When La28Pd11Ga (Cm) is calculated with DFT (r2SCAN), the unit cell volume (Z = 2) is 2478 Å³.
We ran DFT (LDA) on NbI5 (P-1) and found that its volume of the unit cell is 416.3 Å³ and its number of formula units Z is 2.
We ran DFT (LDA) on Ag3PS4 (I-42m) and found that its cell volume is 326.2 Å³, its number of formula units Z is 2 and its volume per atom is 20.39 Å³.
When Sr2Cu2VO5 (Immm) is calculated with PBE+U, the volume of the unit cell (20 atoms) is 267.4 Å³ and the volume per atom is 13.37 Å³.
We ran SOGGA on BaMgS2 (Cmcm) and found that its unit cell volume is 403.6 Å³, its number of formula units Z is 4 and its volume per atom is 25.23 Å³.
We ran DFT (PBEsol) on VTa2 (P-3m1) and found that its unit cell volume is 48.70 Å³ and its number of formula units Z is 1.
We ran DFT (r2SCAN) on Dy3Co6Sn5 (Immm) and found that its conventional cell volume (Z = 2) is 517.4 Å³.
We ran DFT (PBE) on Sr2TiN2Cl2 (I4/mmm) and found that its volume of the conventional unit cell is 264.6 Å³ and its number of formula units Z is 2.